First-principles data

Task: estimate the r2SCAN result for TmVO3 in Pnma.
Answer: cell volume V (20 atoms) 217.6 Å³

Q: What does PBE give for Li6S2HCl in #5?
A: The unit cell volume (20 atoms) is 349.3 Å³.

Task: estimate the PBE0 result for ZrK2ClI3Br2 in #8 (remark: doubtful: this method may have relaxed the cell to another structure than the given one).
Answer: unit cell volume 722.8 Å³ and number of atoms in the cell 18

Task: estimate the r²SCAN+U result for Cs3Co2O5 (cesium cobalt oxide) in #6.
Answer: volume of the unit cell 412.8 Å³ and number of atoms in the cell 20

Q: What does PBE+U give for Ba5Ni2VO10 (barium nickel vanadium oxide) in #139?
A: The unit cell volume (Z = 2) is 578.9 Å³ and the volume per atom is 16.08 Å³.

Task: estimate the PBEsol result for Mo2W2Cr9 intermetallic in #160.
Answer: cell volume (hexagonal axes) 493.8 Å³, number of atoms in the cell 39 and volume per atom 12.66 Å³

Task: estimate the r²SCAN+rVV10 result for Au2SnMoS6 in P1.
Answer: conventional cell volume 1814 Å³, number of atoms in the cell 80 and volume per atom 22.67 Å³

Task: estimate the r²SCAN+U result for MgMnF4 (magnesium manganese fluoride) in #65.
Answer: unit cell volume 144.4 Å³ and number of formula units Z 2

Task: estimate the PBEsol result for InBAs2 in #160.
Answer: cell volume V (hexagonal axes) 244.1 Å³ and number of atoms in the cell 12

Task: estimate the r2SCAN result for Ti2CuAl in P4/mmm.
Answer: unit cell volume (Z = 1) 60.60 Å³

Task: estimate the PBEsol result for ScGaN2 (scandium gallium nitride) in #156.
Answer: conventional cell volume 51.03 Å³ and number of formula units Z 1

Q: What does SevenNet-0+D3(BJ) (machine-learned potential) give for SnSi3O8 in #3?
A: The conventional cell volume (12 atoms) is 105.4 Å³.

Task: estimate the r2SCAN result for Hf3MnN (hafnium manganese nitride) in #63.
Answer: conventional cell volume 327.8 Å³ and number of atoms in the cell 20

Q: What does PBEsol give for GaAlSrS2Se2 in #40?
A: The unit cell volume (28 atoms) is 686.7 Å³ and the volume per atom is 24.52 Å³.

Task: estimate the PBEsol result for Ti4GeC2P in P-6m2.
Answer: conventional cell volume 101.2 Å³ and number of formula units Z 1

Q: What does r²SCAN+U give for MgFe2F7 in P1?
A: The cell volume is 233.8 Å³ and the number of atoms in the cell is 20.

Task: estimate the PBE+D3(BJ) result for ZnO in F-43m.
Answer: unit cell volume (8 atoms) 96.32 Å³

Task: estimate the BEEF-vdW result for CsGdZnTe3 in Cmcm.
Answer: volume of the unit cell 935.0 Å³ and number of formula units Z 4

Q: What does r2SCAN give for Nb2ON2F in #65?
A: The unit cell volume is 142.6 Å³ and the number of atoms in the cell is 12.

Task: estimate the LDA result for Sc2Se2Te in #71.
Answer: cell volume (Z = 2) 248.5 Å³ and volume per atom 24.85 Å³

Task: estimate the r2SCAN result for rock salt LaS in #225.
Answer: unit cell volume (Z = 4) 204.2 Å³

Q: What does r2SCAN give for In2Ga3P4As in R3m?
A: The conventional cell volume (hexagonal axes) is 687.3 Å³, the number of formula units Z is 3 and the volume per atom is 22.91 Å³.

Task: estimate the r2SCAN result for Li2SiAs2 in #9.
Answer: volume of the unit cell 384.0 Å³, number of formula units Z 4 and volume per atom 19.20 Å³

Task: estimate the r²SCAN+D4 result for BiSbS3 in #12.
Answer: unit cell volume 525.0 Å³ and number of formula units Z 4

Task: estimate the r²SCAN+rVV10 result for Ba2CBi in #122.
Answer: volume of the conventional unit cell 1093 Å³ and number of formula units Z 8

Q: What does PBE give for MgAg2Ga in Fm-3m?
A: The volume of the conventional unit cell (16 atoms) is 282.4 Å³ and the volume per atom is 17.65 Å³.

Q: What does HSE06 give for HfTiNb2Ge2 (hafnium titanium niobium germanide) in #107?
A: The volume of the conventional unit cell is 210.7 Å³ and the number of formula units Z is 2.

Task: estimate the rSCAN result for LiIrIn2 intermetallic in #225.
Answer: volume of the conventional unit cell 272.7 Å³ and number of formula units Z 4

Task: estimate the PBEsol result for VNbO4 (vanadium niobium oxide) in #119.
Answer: cell volume V (Z = 2) 143.5 Å³

Q: What does r2SCAN give for Zr2NiP (zirconium nickel phosphide) in #11?
A: The cell volume V (8 atoms) is 133.8 Å³.

Q: What does PBE give for chalcopyrite GaAgS2 in #122?
A: The volume of the unit cell (16 atoms) is 357.4 Å³.

Task: estimate the r2SCAN result for Sc12Ni5Sb (scandium nickel antimonide) in #71.
Answer: unit cell volume 709.9 Å³ and number of atoms in the cell 36